Computed values

Ba3Mg8Zn3 (Immm, no. 71) / r2SCAN meta-GGA / average QTAIM charge of Ba 1.08 e / average QTAIM charge of Mg 0.48 e / average QTAIM charge of Zn -2.37 e
Sr2AuAl7 (P4mm, no. 99) / r2SCAN meta-GGA / average QTAIM charge of Sr 1.34 e / average QTAIM charge of Au -2.82 e / average QTAIM charge of Al 0.02 e
Ca2Ni4ZnGe3 (P-4m2, no. 115) / r2SCAN meta-GGA / average QTAIM charge of Ca 1.40 e / average QTAIM charge of Ni -0.43 e / average QTAIM charge of Zn 0.07 e / average QTAIM charge of Ge -0.38 e
LaCuZnIn (F-43m, no. 216) / r2SCAN meta-GGA / average QTAIM charge of La 1.28 e / average QTAIM charge of Cu -0.58 e / average QTAIM charge of Zn -0.43 e / average QTAIM charge of In -0.27 e
Lu5Ir2 (C2/c, no. 15) / r2SCAN meta-GGA / average QTAIM charge of Lu 1.22 e / average QTAIM charge of Ir -3.05 e
Ba2ZrTaS6 (P21/c) / r2SCAN meta-GGA / average QTAIM charge of Ba 1.54 e / average QTAIM charge of Zr 2.10 e / average QTAIM charge of Ta 2.13 e / average QTAIM charge of S -1.22 e
C2H7O8PSr (P21/c, no. 14) / r2SCAN+rVV10 / average QTAIM charge of Sr 1.72 e / average QTAIM charge of H 0.56 e / average QTAIM charge of C 0.84 e / average QTAIM charge of P 3.63 e / average QTAIM charge of O -1.37 e
Ag5F2 (C2/m, no. 12) / r2SCAN meta-GGA / average QTAIM charge of Ag 0.29 e / average QTAIM charge of F -0.72 e
Sr3Fe2CmO8 (Amm2, no. 38) / r2SCAN+U / average QTAIM charge of Sr 1.59 e / average QTAIM charge of Fe 1.92 e / mean net Bader charge per curium atom 2.08 e / average QTAIM charge of O -1.34 e
Fe6AlGe (Cmmm, no. 65) / r2SCAN meta-GGA / average QTAIM charge of Fe -0.15 e / average QTAIM charge of Al 1.37 e / average QTAIM charge of Ge -0.45 e
MoBr3 (P63/mcm) / r2SCAN+U+rVV10 / average QTAIM charge of Mo 1.51 e / average QTAIM charge of Br -0.50 e
YHfAl4 (F-43m, no. 216) / r2SCAN meta-GGA / average QTAIM charge of Y 1.39 e / average QTAIM charge of Hf 0.85 e / average QTAIM charge of Al -0.56 e
La2MnAgAs2O2 (P-4m2, no. 115) / r2SCAN meta-GGA / average QTAIM charge of La 2.02 e / average QTAIM charge of Mn 0.89 e / average QTAIM charge of Ag -0.11 e / average QTAIM charge of As -1.06 e / average QTAIM charge of O -1.35 e
La3Ni2Cu2Ge2Si2 (Immm) / r2SCAN meta-GGA / average QTAIM charge of La 1.53 e / average QTAIM charge of Ni -0.63 e / average QTAIM charge of Cu -0.31 e / average QTAIM charge of Ge -0.89 e / average QTAIM charge of Si -0.48 e
BiF5 (bismuth pentafluoride) (I4/m, no. 87) / r2SCAN+rVV10 / average QTAIM charge of Bi 3.01 e / average QTAIM charge of F -0.60 e
C5H7BrO2 (P212121, no. 19) / r2SCAN+rVV10 / average QTAIM charge of C 0.39 e / average QTAIM charge of H 0.07 e / average QTAIM charge of O -1.16 e / average QTAIM charge of Br -0.13 e
SrPtSb (P-6m2) / r2SCAN+rVV10 / average QTAIM charge of Sr 1.46 e / average QTAIM charge of Pt -1.21 e / average QTAIM charge of Sb -0.24 e
VRhPt (C2/m, no. 12) / r2SCAN meta-GGA / average QTAIM charge of V 1.29 e / average QTAIM charge of Rh -0.38 e / average QTAIM charge of Pt -0.91 e
LiLa3GeS7 (P63, no. 173) / r2SCAN meta-GGA / average QTAIM charge of Li 0.89 e / average QTAIM charge of La 1.96 e / average QTAIM charge of Ge 1.44 e / average QTAIM charge of S -1.17 e
CaCoSi (P4/nmm, no. 129) / r2SCAN+rVV10 / average QTAIM charge of Ca 1.28 e / average QTAIM charge of Co -0.62 e / average QTAIM charge of Si -0.66 e
C18H18O2 (P-1, no. 2) / r2SCAN+rVV10 / average QTAIM charge of C 0.06 e / average QTAIM charge of H 0.08 e / average QTAIM charge of O -1.25 e
FeIrAl2 (Fm-3m, no. 225) / r2SCAN meta-GGA / average QTAIM charge of Fe -0.75 e / average QTAIM charge of Ir -3.54 e / average QTAIM charge of Al 2.15 e
Cs2OsO2F4 (I4/mmm, no. 139) / r2SCAN meta-GGA / average QTAIM charge of Cs 0.94 e / average QTAIM charge of Os 2.67 e / average QTAIM charge of O -0.86 e / average QTAIM charge of F -0.70 e
C19H15O2P (P-1, no. 2) / r2SCAN+rVV10 / average QTAIM charge of C -0.04 e / average QTAIM charge of H 0.10 e / average QTAIM charge of P 1.72 e / average QTAIM charge of O -1.24 e